Calculated properties

We ran r²SCAN+SOC on Ga4Al3N4As3 [Imm2] and found that its cell volume per atom is 15.0 A^3/atom.
We ran DFT (r2SCAN) on Y5In2Si [Pbam] and found that its color coordinate L* is 74, its CIELAB red-green coordinate a* is 5, its CIELAB b* (+ yellow, − blue) is 5 and its CIELAB chroma C* is 7.
When SnB5O7F3 [Cmc21] is calculated with DFT (r2SCAN), the main component V_zz of the EFG tensor at Sn is 5.76 ×10²¹ V/m² and the electric field gradient asymmetry η at the tin nucleus is 0.49.
We ran DFT (r2SCAN) on Ca2Sc3S6 [C2/m] and found that its calcium 3d density of states at the Fermi energy per eV per calcium atom is 0.21, its scandium 3d density of states at the Fermi energy per eV per scandium atom is 0.80 and its sulfur 3p density of states at the Fermi energy per eV per sulfur atom is 0.039.
We ran r²SCAN+rVV10 on Ra4SrBr10 [I4/m] and found that its Br 4p PDOS per atom integrated over occupied states is 5.8 and its normalized first moment of the occupied Br 4p projected density of states about the VBM is -1.01 eV.
When TaPd15Sn4 [P4/mmm] is calculated with DFT (r2SCAN), the electronic density of states N(E_F) with SO coupling is 0.14 per eV per atom.
When PbGa2O4 [Ama2] (300 K) is calculated with DFT (r2SCAN), the a-axis lattice thermal conductivity of a single 100 nm grain is 1.1 W m⁻¹ K⁻¹, the b-axis κ_ph within one 100 nm crystallite is 1.1 W m⁻¹ K⁻¹ and the intragrain lattice thermal conductivity along c for a grain size of 100 nm is 1.0 W m⁻¹ K⁻¹.
We ran PET-OMat-S (machine-learned potential) on TaAgAl [P4/nmm] and found that its bulk modulus K is 115 GPa.
When RbKRhCl6 [P312] is calculated with r²SCAN+rVV10, the magnetic moment per atom is 0.00 μ_B/atom.
We ran B3LYP on tetragonal zircon BiVO4 [I41/amd] and found that its unit cell dimension a is 7.377 angstrom and its unit-cell parameter c is 6.477 angstrom. Measurements on it find a = 7.3, c = 6.457 Å (zircon).
When Ga4TeS3Se2 [Cm] is calculated with revTPSS (remark: doubtful: it includes the strain energy of another functional's geometry), the enthalpy of formation is -0.58 eV per atom.
When Ba2Au6ZnGa [R-3m] is calculated with DFT (r2SCAN), the reflectivity for light of wavelength 450 nm is 58 %, the reflectivity for light of wavelength 550 nm is 55 %, the reflectivity for light of wavelength 633 nm is 57 % and the reflectivity for light of wavelength 650 nm is 58 %.
We ran r²SCAN+rVV10 on Ga2Nb3S6 [R32] and found that its small-sphere absorption in water over the 400–700 nm range is 7.5 μm²/μm³ and its small-sphere absorption in water over the 700–1350 nm range is 0.95 μm²/μm³.
We ran r²SCAN with HSE06 band edges on N incorporated on the O sublattice in Pb2(BO3)Br [P321] (in the growth environment that most promotes this defect) and found that its E_form at the VBM (q = +1) is 2.32 eV, its E_form at the VBM (q = 0) is 2.80 eV and its E_form at the VBM (q = -1) is 4.35 eV.
We ran DFT (r2SCAN) on Mg3Pd6Ag2Au [C2/m] and found that its average distance from Ag to its 12 nearest neighbors is 2.825 angstrom and its average distance from Au to its 12 nearest neighbors is 2.822 angstrom.
We ran DFT-PBEsol on Mg4Zr3TiO12 [P4/mmm] (external pressure of 2 GPa) and found that its calculated bandgap is 0.47 eV.